Simulation summary

With r²SCAN+rVV10, we obtain for plutonium(III) iodide (space group Cmcm) a net magnetic moment of the monolayer of 5 μB per formula unit, a vertical distance between the top and bottom atoms of a layer of 4.87 Å, a bulk interlayer spacing of 7.04 Å and a d_min (interlayer, atom to atom) of 4.23 Å.
Calculations on Ba4PtP (space group P2/m) with r²SCAN+rVV10 yield a net magnetic moment of the monolayer of 0.25 μB per formula unit, a vertical distance between the top and bottom atoms of a layer of 3.33 Å, a bulk interlayer spacing of 7.80 Å and a d_min (interlayer, atom to atom) of 5.12 Å.